Calculated properties

- Ca3Pt2As4 (space group C2/m): r2SCAN Ca 3d PDOS at E_F (states/eV/Ca atom) 0.20, Pt 5d PDOS at E_F (states/eV/Pt atom) 0.32, As 4s PDOS at E_F (states/eV/As atom) 0.016, As 4p PDOS at E_F (states/eV/As atom) 0.37
- KYGeS4 (space group P21): r2SCAN+rVV10 bulk modulus divided by modulus of rigidity 1.68, v_l 4.11 km s⁻¹, shear sound velocity 2.37 km s⁻¹, average acoustic velocity 2.63 km s⁻¹, T_Debye 268 K, minimum phonon thermal conductivity 0.58 W m⁻¹ K⁻¹
- TiPd12Al3 (space group P4/mmm): r2SCAN EFG tensor eigenvalue V_zz for Ti -0.19 ×10²¹ V/m², η_Q(Ti) 0.00, magnitude of the Ti quadrupole coupling constant 1.15 MHz, highest NQR transition frequency for Ti 0.246 MHz
- Sr2Pd4In3 (space group Cmce): r2SCAN heat of formation -0.69 eV atom⁻¹